Calculated properties

Within r²SCAN, the (310) surface of TiGe2O6 in Pnnm is found to have a surface energy γ of 1.0 J/m². amorphous 38.3Al2O3·58.2HfO2·3.5Ta2O5 was studied in r²SCAN+rVV10 (remark: a learned potential made the glass), where its average Born effective charge of Al equals 2.93 e, its average Born effective charge of Hf equals 4.75 e, its average Born effective charge of O equals -2.17 e and its average Born effective charge of Ta equals 5.53 e. Within r²SCAN+U, K2Mn3V2O8(CO3) in P6_3/m (temperature: 300 K) is found to have a frequency below which phonons contribute 50% of κL in 100 nm grains of 65 cm⁻¹ and a frequency below which phonons contribute 90% of κL in 100 nm grains of 202 cm⁻¹. Within r²SCAN, NaSiBO4 in P6_3 is found to have an upper bound on the polarization switching barrier of 387 meV per atom, an upper bound to the double-well depth of the polar distortion of 111 meV per atom, an upper bound on the ideal switching field of 232 MV/cm and a nonpolar reference energy per atom above the polar state of 111 meV per atom. The C–B complex (CSi–BSi) in alpha-quartz silica in P3_221 was studied in HSE (remark: the host may rearrange around B_Si–C_Si(+1)), where its binding energy Eb (B_Si⁰ + C_Si⁺ → (B_Si–C_Si)⁺, positive if bound) equals 0.93 eV. SrCo2Al9 in P6/mmm was studied in r²SCAN, where its a-axis plasma energy equals 2.9 eV and its ħω_p,c equals 4.0 eV. La4IrGe2 in C2/m was studied in r²SCAN, where its PDOS(EF) of lanthanum 5d orbitals per eV per atom of La equals 1.00, its PDOS(EF) of lanthanum 4f orbitals per eV per atom of La equals 0.089, its PDOS(EF) of iridium 5d orbitals per eV per atom of Ir equals 0.15, its PDOS(EF) of germanium 4s orbitals per eV per atom of Ge equals 0.032 and its PDOS(EF) of germanium 4p orbitals per eV per atom of Ge equals 0.24. Within r²SCAN with spin–orbit coupling, C26H29HgNO3 in P1 is found to have a spin splitting of the valence band of 0.00 meV, a conduction-band spin splitting Δc of 0.00 meV and a spin-splitting parameter α of the conduction band of 0.06 eV Å.